DFT results

tetragonal HfSiS (001)/cubic CsH (100) by r2SCAN+rVV10 with HSE06 band edges (remark: this method failed a lab check: a barrier's change between two metals on one substrate) => electron barrier height 2.78 eV, hole barrier height 0.444 eV